Calculated properties

Sn-119 Mossbauer data on Sn2SbCl7 in C2/c was studied in r²SCAN+rVV10, where its isomer shift at Sn nuclei (CaSnO3 or SnO2 standard) equals 3.66 mm/s, its nuclear quadrupole splitting of Sn equals 1.81 mm/s, its Sn-site Vzz equals -21.5 ×10²¹ V/m² and its quadrupole asymmetry parameter for tin equals 0.34.
Within r2SCAN meta-GGA, the 119Sn Mössbauer spectrum of Au4SnSb in F-43m is found to have an isomer shift at Sn nuclei (CaSnO3 or SnO2 standard) of 3.30 mm/s and a nuclear quadrupole splitting of Sn of 0.00 mm/s.
Within r2SCAN meta-GGA, Sn-119 Mossbauer data on SrSnSi in C2/m is found to have an isomer shift at Sn nuclei (CaSnO3 or SnO2 standard) of 2.01 mm/s, a nuclear quadrupole splitting of Sn of 1.02 mm/s, a Sn-site Vzz of -12.0 ×10²¹ V/m² and a quadrupole asymmetry parameter for tin of 0.41.
Sn-119 Mossbauer data on Pt2GaSn in Pnma was studied in r2SCAN meta-GGA, where its isomer shift at Sn nuclei (CaSnO3 or SnO2 standard) equals 1.76 mm/s, its nuclear quadrupole splitting of Sn equals -0.59 mm/s, its Sn-site Vzz equals 7.12 ×10²¹ V/m² and its quadrupole asymmetry parameter for tin equals 0.19.
Sn-119 Mossbauer data on GaSnSe3 in Cmc2_1 was studied in r²SCAN+rVV10, where its isomer shift at Sn nuclei (CaSnO3 or SnO2 standard) equals 2.72 mm/s, its nuclear quadrupole splitting of Sn equals -0.14 mm/s, its Sn-site Vzz equals 1.63 ×10²¹ V/m² and its quadrupole asymmetry parameter for tin equals 0.07.
Within r²SCAN+rVV10, Sn-119 Mossbauer data on Cs2SnSe4 in C2/m is found to have an isomer shift at Sn nuclei (CaSnO3 or SnO2 standard) of 1.58 mm/s, a nuclear quadrupole splitting of Sn of 1.18 mm/s, a Sn-site Vzz of -14.0 ×10²¹ V/m² and a quadrupole asymmetry parameter for tin of 0.31.
Sn-119 Mossbauer data on LaMg2Cu2Sn2 in R-3m was studied in r2SCAN meta-GGA, where its isomer shift at Sn nuclei (CaSnO3 or SnO2 standard) equals 1.66 mm/s, its nuclear quadrupole splitting of Sn equals -0.29 mm/s, its Sn-site Vzz equals 3.48 ×10²¹ V/m² and its quadrupole asymmetry parameter for tin equals 0.00.
Sn-119 Mossbauer data on Ba2CeSnO6 in Fm-3m was studied in r2SCAN meta-GGA, where its isomer shift at Sn nuclei (CaSnO3 or SnO2 standard) equals 0.16 mm/s and its nuclear quadrupole splitting of Sn equals 0.00 mm/s.
Within r2SCAN meta-GGA, Sn-119 Mossbauer data on ordered YSn0.5Ge0.5 in P2_1/m is found to have an isomer shift at Sn nuclei (CaSnO3 or SnO2 standard) of 1.88 mm/s, a nuclear quadrupole splitting of Sn of 1.42 mm/s, a Sn-site Vzz of -16.8 ×10²¹ V/m² and a quadrupole asymmetry parameter for tin of 0.34.
Within r²SCAN+rVV10, Sn-119 Mossbauer data on AuScSnTe3 in Cmcm is found to have an isomer shift at Sn nuclei (CaSnO3 or SnO2 standard) of 3.53 mm/s, a nuclear quadrupole splitting of Sn of 0.21 mm/s, a Sn-site Vzz of -2.40 ×10²¹ V/m² and a quadrupole asymmetry parameter for tin of 0.51.
Within r2SCAN meta-GGA, the 119Sn Mössbauer spectrum of PbSnO3 in Fd-3m is found to have an isomer shift at Sn nuclei (CaSnO3 or SnO2 standard) of 0.12 mm/s, a nuclear quadrupole splitting of Sn of -0.53 mm/s, a Sn-site Vzz of 6.37 ×10²¹ V/m² and a quadrupole asymmetry parameter for tin of 0.00.
Within r2SCAN meta-GGA, Sn-119 Mossbauer data on Ca2Ni4SnSb3 in P-4m2 is found to have an isomer shift at Sn nuclei (CaSnO3 or SnO2 standard) of 1.84 mm/s, a nuclear quadrupole splitting of Sn of 1.36 mm/s, a Sn-site Vzz of -16.4 ×10²¹ V/m² and a quadrupole asymmetry parameter for tin of 0.00.
Sn-119 Mossbauer data on Ba4MgSn3O12 in Im-3m was studied in r2SCAN meta-GGA, where its isomer shift at Sn nuclei (CaSnO3 or SnO2 standard) equals 0.08 mm/s, its nuclear quadrupole splitting of Sn equals 0.73 mm/s, its Sn-site Vzz equals -8.75 ×10²¹ V/m² and its quadrupole asymmetry parameter for tin equals 0.00.
The 119Sn Mössbauer spectrum of Ti3SnC in Cmcm was studied in r2SCAN meta-GGA, where its isomer shift at Sn nuclei (CaSnO3 or SnO2 standard) equals 1.76 mm/s, its nuclear quadrupole splitting of Sn equals -1.74 mm/s, its Sn-site Vzz equals 20.4 ×10²¹ V/m² and its quadrupole asymmetry parameter for tin equals 0.44.
Within r2SCAN meta-GGA, Sn-119 Mossbauer data on CuSnO(AsO4) in C2/c is found to have an isomer shift at Sn nuclei (CaSnO3 or SnO2 standard) of 0.09 mm/s, a nuclear quadrupole splitting of Sn of 1.22 mm/s, a Sn-site Vzz of -14.3 ×10²¹ V/m² and a quadrupole asymmetry parameter for tin of 0.42.
The 119Sn Mössbauer spectrum of Sc4Ru3Sn in R-3m was studied in r2SCAN meta-GGA, where its isomer shift at Sn nuclei (CaSnO3 or SnO2 standard) equals 1.69 mm/s, its nuclear quadrupole splitting of Sn equals 0.07 mm/s, its Sn-site Vzz equals -0.86 ×10²¹ V/m² and its quadrupole asymmetry parameter for tin equals 0.00.
Sn-119 Mossbauer data on Sc4ZnSnN2 in P-6m2 was studied in r2SCAN meta-GGA, where its isomer shift at Sn nuclei (CaSnO3 or SnO2 standard) equals 2.13 mm/s, its nuclear quadrupole splitting of Sn equals 2.70 mm/s, its Sn-site Vzz equals -32.6 ×10²¹ V/m² and its quadrupole asymmetry parameter for tin equals 0.00.
Sn-119 Mossbauer data on CaInGaSn in Pmmm was studied in r2SCAN meta-GGA, where its isomer shift at Sn nuclei (CaSnO3 or SnO2 standard) equals 2.34 mm/s, its nuclear quadrupole splitting of Sn equals -1.23 mm/s, its Sn-site Vzz equals 14.6 ×10²¹ V/m² and its quadrupole asymmetry parameter for tin equals 0.24.
Sn-119 Mossbauer data on Cu8SnS8 in P-4m2 was studied in r2SCAN meta-GGA, where its isomer shift at Sn nuclei (CaSnO3 or SnO2 standard) equals 1.65 mm/s and its nuclear quadrupole splitting of Sn equals 0.03 mm/s.
Sn-119 Mossbauer data on Ca4SnBiH in Cmcm was studied in r²SCAN+rVV10, where its isomer shift at Sn nuclei (CaSnO3 or SnO2 standard) equals 1.74 mm/s, its nuclear quadrupole splitting of Sn equals 0.40 mm/s, its Sn-site Vzz equals -4.44 ×10²¹ V/m² and its quadrupole asymmetry parameter for tin equals 0.68.
Sn-119 Mossbauer data on Nb6CoSn2 in P-62m was studied in r2SCAN meta-GGA, where its isomer shift at Sn nuclei (CaSnO3 or SnO2 standard) equals 1.62 mm/s, its nuclear quadrupole splitting of Sn equals -0.94 mm/s, its Sn-site Vzz equals 11.4 ×10²¹ V/m² and its quadrupole asymmetry parameter for tin equals 0.00.
Within r2SCAN meta-GGA, Sn-119 Mossbauer data on MgRhSn2 in Cmcm is found to have an isomer shift at Sn nuclei (CaSnO3 or SnO2 standard) of 1.80 mm/s, a nuclear quadrupole splitting of Sn of -0.99 mm/s, a Sn-site Vzz of 11.9 ×10²¹ V/m² and a quadrupole asymmetry parameter for tin of 0.18.
The 119Sn Mössbauer spectrum of Ca3SnH2 in Cmcm was studied in r2SCAN meta-GGA, where its isomer shift at Sn nuclei (CaSnO3 or SnO2 standard) equals 1.76 mm/s, its nuclear quadrupole splitting of Sn equals 0.51 mm/s, its Sn-site Vzz equals -6.12 ×10²¹ V/m² and its quadrupole asymmetry parameter for tin equals 0.13.
Sn-119 Mossbauer data on Ba3YSn2O9 in P-3m1 was studied in r2SCAN meta-GGA, where its isomer shift at Sn nuclei (CaSnO3 or SnO2 standard) equals 0.08 mm/s, its nuclear quadrupole splitting of Sn equals -0.12 mm/s, its Sn-site Vzz equals 1.43 ×10²¹ V/m² and its quadrupole asymmetry parameter for tin equals 0.00.
Sn-119 Mossbauer data on NbFe4Sn in F-43m was studied in r2SCAN meta-GGA, where its isomer shift at Sn nuclei (CaSnO3 or SnO2 standard) equals 1.23 mm/s and its nuclear quadrupole splitting of Sn equals 0.00 mm/s.
The 119Sn Mössbauer spectrum of CaGa2SnO6 in R-3 was studied in r2SCAN meta-GGA, where its isomer shift at Sn nuclei (CaSnO3 or SnO2 standard) equals 0.21 mm/s, its nuclear quadrupole splitting of Sn equals -0.60 mm/s, its Sn-site Vzz equals 7.19 ×10²¹ V/m² and its quadrupole asymmetry parameter for tin equals 0.00.
Within r2SCAN meta-GGA, Sn-119 Mossbauer data on Ti12Ga3Sn in Pmmm is found to have an isomer shift at Sn nuclei (CaSnO3 or SnO2 standard) of 1.53 mm/s, a nuclear quadrupole splitting of Sn of -0.17 mm/s, a Sn-site Vzz of 2.10 ×10²¹ V/m² and a quadrupole asymmetry parameter for tin of 0.10.
Within r2SCAN meta-GGA, the 119Sn Mössbauer spectrum of SnNbMoO6 in P42nm is found to have an isomer shift at Sn nuclei (CaSnO3 or SnO2 standard) of 0.18 mm/s, a nuclear quadrupole splitting of Sn of 0.36 mm/s, a Sn-site Vzz of -4.10 ×10²¹ V/m² and a quadrupole asymmetry parameter for tin of 0.58.
Sn-119 Mossbauer data on Au2In2Sn in Cmcm was studied in r2SCAN meta-GGA, where its isomer shift at Sn nuclei (CaSnO3 or SnO2 standard) equals 2.46 mm/s, its nuclear quadrupole splitting of Sn equals -0.21 mm/s, its Sn-site Vzz equals 2.39 ×10²¹ V/m² and its quadrupole asymmetry parameter for tin equals 0.46.
The 119Sn Mössbauer spectrum of Sr2In5Sn in I4mm was studied in r2SCAN meta-GGA, where its isomer shift at Sn nuclei (CaSnO3 or SnO2 standard) equals 2.23 mm/s, its nuclear quadrupole splitting of Sn equals -0.97 mm/s, its Sn-site Vzz equals 11.7 ×10²¹ V/m² and its quadrupole asymmetry parameter for tin equals 0.00.
Sn-119 Mossbauer data on ordered Ba0.5Ca0.5Au2Sn in R-3m was studied in r2SCAN meta-GGA, where its isomer shift at Sn nuclei (CaSnO3 or SnO2 standard) equals 2.25 mm/s, its nuclear quadrupole splitting of Sn equals 0.17 mm/s, its Sn-site Vzz equals -2.00 ×10²¹ V/m² and its quadrupole asymmetry parameter for tin equals 0.00.
Sn-119 Mossbauer data on stannite-type Cu2CoSnSe4 was studied in r2SCAN meta-GGA, where its isomer shift at Sn nuclei (CaSnO3 or SnO2 standard) equals 1.99 mm/s, its nuclear quadrupole splitting of Sn equals -0.12 mm/s, its Sn-site Vzz equals 1.49 ×10²¹ V/m² and its quadrupole asymmetry parameter for tin equals 0.06.